r²SCAN gives AlCNSi (space group Pmn21, no. 31) a lattice thermal conductivity along a at 300 K by the Boltzmann equation in r2SCAN of 298.48 W/(m K), a lattice thermal conductivity along b at 300 K by the Boltzmann equation in r2SCAN of 202.36 W/(m K), a lattice thermal conductivity along c at 300 K by the Boltzmann equation in r2SCAN of 250.00 W/(m K), a free path beyond which half of the heat is carried at 300 K by the Boltzmann equation in r2SCAN of 621.3 nm, a mean lattice thermal conductivity with one isotope of each element at 300 K by the Boltzmann equation in r2SCAN of 257.11 W/(m K) and a share of the heat-carrying phonons' scattering that is by four-phonon collisions at 300 K by the Boltzmann equation in r2SCAN of 1.6 %.

r²SCAN gives ZnInGaO4 (space group R3m) a lattice thermal conductivity along a at 300 K by the Boltzmann equation in r2SCAN of 25.22 W/(m K), a lattice thermal conductivity along b at 300 K by the Boltzmann equation in r2SCAN of 25.22 W/(m K), a lattice thermal conductivity along c at 300 K by the Boltzmann equation in r2SCAN of 16.75 W/(m K), a free path beyond which half of the heat is carried at 300 K by the Boltzmann equation in r2SCAN of 133.0 nm, a mean lattice thermal conductivity with one isotope of each element at 300 K by the Boltzmann equation in r2SCAN of 22.88 W/(m K) and a share of the heat-carrying phonons' scattering that is by four-phonon collisions at 300 K by the Boltzmann equation in r2SCAN of 6.0 %.

r²SCAN gives Be2MgSe3 (space group Cc, no. 9) a lattice thermal conductivity along a at 300 K by the Boltzmann equation in r2SCAN of 20.03 W/(m K), a lattice thermal conductivity along b at 300 K by the Boltzmann equation in r2SCAN of 18.99 W/(m K), a lattice thermal conductivity along c at 300 K by the Boltzmann equation in r2SCAN of 19.29 W/(m K), a free path beyond which half of the heat is carried at 300 K by the Boltzmann equation in r2SCAN of 153.3 nm, a mean lattice thermal conductivity with one isotope of each element at 300 K by the Boltzmann equation in r2SCAN of 21.54 W/(m K) and a share of the heat-carrying phonons' scattering that is by four-phonon collisions at 300 K by the Boltzmann equation in r2SCAN of 6.3 %.

r²SCAN gives GaLuO3 (space group P63cm, no. 185) a lattice thermal conductivity along a at 300 K by the Boltzmann equation in r2SCAN of 14.27 W/(m K), a lattice thermal conductivity along b at 300 K by the Boltzmann equation in r2SCAN of 14.27 W/(m K), a lattice thermal conductivity along c at 300 K by the Boltzmann equation in r2SCAN of 17.10 W/(m K), a free path beyond which half of the heat is carried at 300 K by the Boltzmann equation in r2SCAN of 140.8 nm, a mean lattice thermal conductivity with one isotope of each element at 300 K by the Boltzmann equation in r2SCAN of 15.35 W/(m K) and a share of the heat-carrying phonons' scattering that is by four-phonon collisions at 300 K by the Boltzmann equation in r2SCAN of 3.3 %.

r²SCAN predicts that AlBiCdTe (space group R3m, no. 160) has a lattice thermal conductivity along a at 300 K by the Boltzmann equation in r2SCAN of 7.09 W/(m K), a lattice thermal conductivity along b at 300 K by the Boltzmann equation in r2SCAN of 7.09 W/(m K), a lattice thermal conductivity along c at 300 K by the Boltzmann equation in r2SCAN of 6.15 W/(m K), a free path beyond which half of the heat is carried at 300 K by the Boltzmann equation in r2SCAN of 99.4 nm, a mean lattice thermal conductivity with one isotope of each element at 300 K by the Boltzmann equation in r2SCAN of 6.86 W/(m K) and a share of the heat-carrying phonons' scattering that is by four-phonon collisions at 300 K by the Boltzmann equation in r2SCAN of 23.0 %.

r2SCAN+rVV10 gives wurtzite GaP a lattice thermal conductivity along a at 300 K by the Boltzmann equation in r2SCAN of 114.10 W/(m K), a lattice thermal conductivity along b at 300 K by the Boltzmann equation in r2SCAN of 114.10 W/(m K), a lattice thermal conductivity along c at 300 K by the Boltzmann equation in r2SCAN of 107.93 W/(m K), a free path beyond which half of the heat is carried at 300 K by the Boltzmann equation in r2SCAN of 1056.2 nm, a mean lattice thermal conductivity with one isotope of each element at 300 K by the Boltzmann equation in r2SCAN of 123.82 W/(m K) and a share of the heat-carrying phonons' scattering that is by four-phonon collisions at 300 K by the Boltzmann equation in r2SCAN of 20.6 %. In experiments on GaP (F-43m), the thermal conductivity is 110 W/(m K) (298 K, undoped). In experiments on GaP (cubic, F-43m), the thermal conductivity is 75.2 W/(m K) (298 K).

r²SCAN predicts that HgO4Zn3 (space group Pmn21, no. 31) has a lattice thermal conductivity along a at 300 K by the Boltzmann equation in r2SCAN of 4.65 W/(m K), a lattice thermal conductivity along b at 300 K by the Boltzmann equation in r2SCAN of 3.48 W/(m K), a lattice thermal conductivity along c at 300 K by the Boltzmann equation in r2SCAN of 5.41 W/(m K), a free path beyond which half of the heat is carried at 300 K by the Boltzmann equation in r2SCAN of 13.1 nm, a mean lattice thermal conductivity with one isotope of each element at 300 K by the Boltzmann equation in r2SCAN of 4.64 W/(m K) and a share of the heat-carrying phonons' scattering that is by four-phonon collisions at 300 K by the Boltzmann equation in r2SCAN of 20.0 %.

r²SCAN predicts that Ga2GeSe (space group I-42d) has a lattice thermal conductivity along a at 300 K by the Boltzmann equation in r2SCAN of 9.93 W/(m K), a lattice thermal conductivity along b at 300 K by the Boltzmann equation in r2SCAN of 9.93 W/(m K), a lattice thermal conductivity along c at 300 K by the Boltzmann equation in r2SCAN of 9.67 W/(m K), a free path beyond which half of the heat is carried at 300 K by the Boltzmann equation in r2SCAN of 87.2 nm, a mean lattice thermal conductivity with one isotope of each element at 300 K by the Boltzmann equation in r2SCAN of 10.08 W/(m K) and a share of the heat-carrying phonons' scattering that is by four-phonon collisions at 300 K by the Boltzmann equation in r2SCAN of 9.9 %.

r²SCAN gives AlBeNO3Si (space group Pca21, no. 29) a lattice thermal conductivity along a at 300 K by the Boltzmann equation in r2SCAN of 19.48 W/(m K), a lattice thermal conductivity along b at 300 K by the Boltzmann equation in r2SCAN of 13.51 W/(m K), a lattice thermal conductivity along c at 300 K by the Boltzmann equation in r2SCAN of 25.43 W/(m K), a free path beyond which half of the heat is carried at 300 K by the Boltzmann equation in r2SCAN of 68.6 nm, a mean lattice thermal conductivity with one isotope of each element at 300 K by the Boltzmann equation in r2SCAN of 19.58 W/(m K) and a share of the heat-carrying phonons' scattering that is by four-phonon collisions at 300 K by the Boltzmann equation in r2SCAN of 4.0 %.

r²SCAN predicts that Al2SbP (space group I-42d) has a lattice thermal conductivity along a at 300 K by the Boltzmann equation in r2SCAN of 32.07 W/(m K), a lattice thermal conductivity along b at 300 K by the Boltzmann equation in r2SCAN of 32.07 W/(m K), a lattice thermal conductivity along c at 300 K by the Boltzmann equation in r2SCAN of 29.73 W/(m K), a free path beyond which half of the heat is carried at 300 K by the Boltzmann equation in r2SCAN of 594.4 nm, a mean lattice thermal conductivity with one isotope of each element at 300 K by the Boltzmann equation in r2SCAN of 31.68 W/(m K) and a share of the heat-carrying phonons' scattering that is by four-phonon collisions at 300 K by the Boltzmann equation in r2SCAN of 6.7 %.

r²SCAN predicts that AgCd2GaS4 (space group Pmn21, no. 31) has a lattice thermal conductivity along a at 300 K by the Boltzmann equation in r2SCAN of 1.99 W/(m K), a lattice thermal conductivity along b at 300 K by the Boltzmann equation in r2SCAN of 1.84 W/(m K), a lattice thermal conductivity along c at 300 K by the Boltzmann equation in r2SCAN of 2.11 W/(m K), a free path beyond which half of the heat is carried at 300 K by the Boltzmann equation in r2SCAN of 82.9 nm, a mean lattice thermal conductivity with one isotope of each element at 300 K by the Boltzmann equation in r2SCAN of 1.99 W/(m K) and a share of the heat-carrying phonons' scattering that is by four-phonon collisions at 300 K by the Boltzmann equation in r2SCAN of 24.3 %.

r2SCAN+rVV10 gives MgTe (space group F-43m) a lattice thermal conductivity along a at 300 K by the Boltzmann equation in r2SCAN of 15.24 W/(m K), a lattice thermal conductivity along b at 300 K by the Boltzmann equation in r2SCAN of 15.24 W/(m K), a lattice thermal conductivity along c at 300 K by the Boltzmann equation in r2SCAN of 15.24 W/(m K), a free path beyond which half of the heat is carried at 300 K by the Boltzmann equation in r2SCAN of 122.5 nm, a mean lattice thermal conductivity with one isotope of each element at 300 K by the Boltzmann equation in r2SCAN of 16.00 W/(m K) and a share of the heat-carrying phonons' scattering that is by four-phonon collisions at 300 K by the Boltzmann equation in r2SCAN of 19.0 %.

r²SCAN gives α-Ga2O3 (space group R-3c, no. 167) a lattice thermal conductivity along a at 300 K by the Boltzmann equation in r2SCAN of 14.19 W/(m K), a lattice thermal conductivity along b at 300 K by the Boltzmann equation in r2SCAN of 14.19 W/(m K), a lattice thermal conductivity along c at 300 K by the Boltzmann equation in r2SCAN of 16.95 W/(m K), a free path beyond which half of the heat is carried at 300 K by the Boltzmann equation in r2SCAN of 60.8 nm, a mean lattice thermal conductivity with one isotope of each element at 300 K by the Boltzmann equation in r2SCAN of 15.23 W/(m K) and a share of the heat-carrying phonons' scattering that is by four-phonon collisions in r2SCAN at 300 K of 5 %. As measured, Ga2O3 (β, C2/m) has a thermal conductivity of 21 W/(m K).

r²SCAN gives HgCd2ZnSb4 (space group I212121) a lattice thermal conductivity along a at 300 K by the Boltzmann equation in r2SCAN of 1.48 W/(m K), a lattice thermal conductivity along b at 300 K by the Boltzmann equation in r2SCAN of 1.33 W/(m K), a lattice thermal conductivity along c at 300 K by the Boltzmann equation in r2SCAN of 1.15 W/(m K), a free path beyond which half of the heat is carried at 300 K by the Boltzmann equation in r2SCAN of 50.7 nm, a mean lattice thermal conductivity with one isotope of each element at 300 K by the Boltzmann equation in r2SCAN of 1.32 W/(m K) and a share of the heat-carrying phonons' scattering that is by four-phonon collisions at 300 K by the Boltzmann equation in r2SCAN of 14.1 %.